Task: estimate the DFT-PBEsol result for KZnInCl6 in C2.
Answer: cell volume V (Z = 2) 495.8 Å³

Q: What does DFT-PBEsol give for Pb2Hg2S3Se in P3m1?
A: The unit cell volume is 243.9 Å³, the number of formula units Z is 1 and the volume per atom is 30.49 Å³.

Q: What does DFT (LDA) give for Ba2LuPO6 in No. 225?
A: The cell volume V (40 atoms) is 488.3 Å³ and the volume per atom is 12.21 Å³.

Task: estimate the DFT-PBEsol result for Ge2Si5C5Sn2 in No. 160.
Answer: unit-cell volume (hexagonal axes, Z = 3) 610.0 Å³

Q: What does DFT (LDA) give for Ba2AgLiTe2F2 in No. 115?
A: The unit cell volume is 184.6 Å³ and the number of atoms in the cell is 8.

Q: What does DFT (r2SCAN) give for La2AuIn2 in No. 12?
A: The cell volume is 572.6 Å³ and the number of atoms in the cell is 20.

Q: What does RPBE give for TiC in No. 194?
A: The unit cell volume is 49.50 Å³, the number of atoms in the cell is 4 and the volume per atom is 12.37 Å³.

Task: estimate the r2SCAN+rVV10 result for CaC2 in No. 164.
Answer: unit cell volume (Z = 3) 170.5 Å³

Task: estimate the SevenNet-0 (machine-learned potential) result for Mo3TaCo12 in No. 166.
Answer: unit-cell volume (hexagonal axes, 48 atoms) 564.6 Å³

Q: What does PET-OMAD-S (machine-learned potential) give for In2Al2NSb3 in No. 115?
A: The volume of the unit cell (8 atoms) is 209.2 Å³.

Q: What does r2SCAN+rVV10 give for Na2Cd3Cl8 in No. 166?
A: The volume of the unit cell (hexagonal axes, 39 atoms) is 985.9 Å³ and the volume per atom is 25.28 Å³.

Q: What does hybrid DFT (HSE06) give for Li4AgTiSi2O9 in P4mm?
A: The unit cell volume is 186.1 Å³, the number of formula units Z is 1 and the volume per atom is 10.95 Å³.

Task: estimate the DFT (r2SCAN) result for CdHgSe2 in No. 115.
Answer: conventional cell volume 117.2 Å³, number of atoms in the cell 4 and volume per atom 29.29 Å³

Q: What does HISS+SOC give for Sr2Mg2HfScPt4 in C222?
A: The cell volume is 448.3 Å³ and the number of formula units Z is 2.

Q: What does DFT (r2SCAN) give for LaOsGe3 in No. 107?
A: The unit cell volume is 201.7 Å³, the number of atoms in the cell is 10 and the volume per atom is 20.17 Å³.

Q: What does DFT (r2SCAN) give for NaV2F6 in P42/mnm?
A: The cell volume is 220.5 Å³ and the number of formula units Z is 2.

Task: estimate the DFT-PBEsol result for IrS2 in No. 58.
Answer: unit cell volume 97.64 Å³ and number of atoms in the cell 6

Task: estimate the MACE-MPA-0 (machine-learned potential) result for CdSn3Se4 in No. 166.
Answer: volume of the conventional unit cell (hexagonal axes, Z = 3) 640.0 Å³ and volume per atom 26.67 Å³

Q: What does DFT (r2SCAN) give for IrB3 in No. 194?
A: The unit cell volume is 68.24 Å³ and the number of atoms in the cell is 8.

Task: estimate the DFT-PBE result for Pd2AuBi in Fm-3m.
Answer: conventional cell volume (Z = 4) 299.0 Å³ and volume per atom 18.69 Å³

Task: estimate the hybrid DFT (HSE06) result for ZrGeO4 in No. 141.
Answer: cell volume 280.9 Å³ and number of formula units Z 4

Task: estimate the DFT (r2SCAN) result for Ga3AsSb2 in No. 119.
Answer: unit cell volume 321.0 Å³ and number of atoms in the cell 12

Q: What does BLYP give for Li6YLuAs4 in C2/m?
A: The unit cell volume is 431.9 Å³, the number of formula units Z is 2 and the volume per atom is 17.99 Å³.

Task: estimate the r2SCAN+rVV10 result for Mg2SnGeN4 in No. 7.
Answer: cell volume 203.7 Å³ and number of atoms in the cell 16

Q: What does r2SCAN-L give for Mn3B4 in No. 71?
A: The unit cell volume (Z = 2) is 112.6 Å³ and the volume per atom is 8.046 Å³.

Q: What does PET-OMAD-S (machine-learned potential) give for In3P2As in I-4m2?
A: The volume of the conventional unit cell is 315.8 Å³ and the number of formula units Z is 2.

Q: What does r2SCAN+rVV10 give for K2TlGaBr4 in No. 10?
A: The cell volume V (Z = 1) is 273.5 Å³.

Q: What does MACE-MPA-0+D3(BJ) (machine-learned potential) give for HfZrTiSiO8 in No. 3?
A: The volume of the conventional unit cell is 145.4 Å³, the number of atoms in the cell is 12 and the volume per atom is 12.11 Å³.

Task: estimate the MACE-MPA-0 (machine-learned potential) result for Ti4IrAl5 in No. 123.
Answer: cell volume V (Z = 1) 157.2 Å³

Task: estimate the HSE12 result for SbInO3 in Pnma.
Answer: conventional cell volume (20 atoms) 266.0 Å³ and volume per atom 13.30 Å³

Task: estimate the r2SCANh result for Na2BiTi2TaO3F12 in Cc.
Answer: cell volume (84 atoms) 1211 Å³

Task: estimate the PBE+D3(BJ) result for PtSSe in No. 11.
Answer: unit cell volume 111.1 Å³ and number of atoms in the cell 6